{"formula": "MgZnIn4O8", "sg": "F-43m", "xc": "PET-OMat-S+D3(BJ) (machine-learned potential)", "unit cell volume (56 atoms) [Å³]": 727.3}
{"formula": "tetragonal rutile vanadium(IV) oxide", "xc": "MACE-MPA-0 (machine-learned potential)", "remark": "doubtful: it relaxed to a cell whose proportions differ from the given one's by over 8%", "volume of the conventional unit cell [Å³]": 62.05, "number of atoms in the cell": 6, "volume per atom [Å³]": 10.34}
{"formula": "Cu3InAlBi3", "sg": "P-1", "xc": "r2SCAN+rVV10", "volume of the conventional unit cell (Z = 10) [Å³]": 1866, "volume per atom [Å³]": 23.33}
{"formula": "BaCuScTe3", "sg": "Cmcm", "xc": "r2SCAN+rVV10", "cell volume [Å³]": 695.5, "number of formula units Z": 4}
{"formula": "Zr2Mn3Ir", "sg": "R-3m", "xc": "r2SCAN meta-GGA", "cell volume V (hexagonal axes, Z = 3) [Å³]": 294.5, "volume per atom [Å³]": 16.36}
{"formula": "Mo6O17", "sg": "P-3m1", "xc": "r2SCAN+rVV10", "volume of the conventional unit cell [Å³]": 329.8, "number of atoms in the cell": 23}
{"formula": "CoMoTeO6", "sg": "P21212", "xc": "r2SCAN+rVV10", "unit cell volume (18 atoms) [Å³]": 229.7}
{"formula": "gamma-lead tetragermanate", "xc": "DFT (PBEsol)", "cell volume V [Å³]": 357.0, "number of formula units Z": 2}
{"formula": "InLiO2", "sg": "P63/mmc", "xc": "SCAN", "cell volume V (Z = 2) [Å³]": 107.7}
{"formula": "CdSiF6", "sg": "R-3", "xc": "WC", "cell volume V (hexagonal axes, Z = 3) [Å³]": 285.6}
{"formula": "PbZrO2Se", "sg": "P4/mmm", "xc": "DFT (PBE)", "unit-cell volume [Å³]": 97.42, "number of formula units Z": 1}
{"formula": "OsPdP", "sg": "F-43m", "xc": "PET-OMat-S (machine-learned potential)", "unit cell volume (12 atoms) [Å³]": 177.0}
{"formula": "Pb15CdZr16O48", "sg": "Imm2", "xc": "HSE06 hybrid DFT", "unit cell volume [Å³]": 2318, "number of formula units Z": 2}
{"formula": "LiSrN", "sg": "P42/mmc", "xc": "r2SCAN+rVV10", "volume of the unit cell [Å³]": 107.8, "number of atoms in the cell": 6}
{"formula": "BaSrV2O6", "sg": "P63/mmc", "xc": "r2SCAN meta-GGA", "unit cell volume [Å³]": 249.6, "number of formula units Z": 2}
{"formula": "Ca(OH)Cl", "sg": "P63mc", "xc": "r2SCAN meta-GGA", "unit cell volume [Å³]": 127.0, "number of formula units Z": 2}
{"formula": "Na2SrHgSb2", "sg": "P3m1", "xc": "DFT (PBEsol)", "unit cell volume [Å³]": 164.2, "number of atoms in the cell": 6}
{"formula": "Sc4PdCuGa2", "sg": "R-3m", "xc": "r2SCAN meta-GGA", "conventional cell volume (hexagonal axes, Z = 3) [Å³]": 435.6}
{"formula": "SrZrVGeO", "sg": "P4/nmm", "xc": "r2SCAN meta-GGA", "cell volume V [Å³]": 171.5, "number of atoms in the cell": 10}
{"formula": "CrRuRhGe", "sg": "F-43m", "xc": "r2SCAN meta-GGA", "conventional cell volume [Å³]": 216.6, "number of formula units Z": 4, "volume per atom [Å³]": 13.54}
{"formula": "Mn3PtRu2Sb3", "sg": "P3m1", "xc": "DFT (PBEsol)", "unit cell volume [Å³]": 164.4, "number of formula units Z": 1}
{"formula": "LaMoO4", "sg": "P21/c", "xc": "r2SCAN meta-GGA", "cell volume V (24 atoms) [Å³]": 321.4}
{"formula": "In3B2NP4", "sg": "R3m", "xc": "HISS", "conventional cell volume (hexagonal axes) [Å³]": 519.1, "number of atoms in the cell": 30}
{"formula": "Sr2ScSbO6", "sg": "R-3", "xc": "DFT (PBEsol)", "unit cell volume (hexagonal axes) [Å³]": 387.8, "number of atoms in the cell": 30, "volume per atom [Å³]": 12.93}
{"formula": "Al3GaS4F4", "sg": "P3m1", "xc": "HSE06+D3", "unit cell volume [Å³]": 234.5, "number of formula units Z": 1}
{"formula": "Li2AuSn", "sg": "F-43m", "xc": "DFT-LDA", "cell volume [Å³]": 258.2, "number of formula units Z": 4}
{"formula": "AgAl", "sg": "Pm-3m", "xc": "TPSS", "cell volume V [Å³]": 33.04, "number of atoms in the cell": 2, "volume per atom [Å³]": 16.52}
{"formula": "WC-type molybdenum mononitride", "xc": "r2SCAN meta-GGA", "conventional cell volume (Z = 1) [Å³]": 20.23}
{"formula": "Ga2SSe2", "sg": "Cc", "xc": "PET-OMAD-S+D3(BJ) (machine-learned potential)", "volume of the unit cell (20 atoms) [Å³]": 446.0, "volume per atom [Å³]": 22.30}
{"formula": "HfZrPb", "sg": "P4/nmm", "xc": "HSEsol", "volume of the conventional unit cell [Å³]": 136.7, "number of formula units Z": 2}
{"formula": "Ag3Al", "sg": "Pmm2", "xc": "optB88-vdW", "unit cell volume [Å³]": 68.45, "number of atoms in the cell": 4}
{"formula": "Sc2Cu2Zn", "sg": "Immm", "xc": "MACE-MPA-0 (machine-learned potential)", "cell volume (10 atoms) [Å³]": 171.3}